Computed values

Y8P3NSe4 (R-3m) by r2SCAN -> electric field gradient Vzz at P -0.64 ×10²¹ V/m², η of the EFG at P 0.50, electric field gradient Vzz at N 0.38 ×10²¹ V/m², η of the EFG at N 0.00, N quadrupolar coupling magnitude 0.186 MHz, highest-frequency N NQR line 0.140 MHz